Compound  Space group  Theory  Remark  Magnetic moment per formula unit [μB]
HoScO2Cl2  P2_1/c, #14  r²SCAN+rVV10  4f moments left out  0.00
NiRh4Pt7  P-3m1  r2SCAN meta-GGA  -  4.20
CsTlBe2V2O8  P-3m1, #164  r²SCAN+rVV10  -  0.00
CaZnIn2  I4/mcm  r²SCAN+rVV10  -  0.00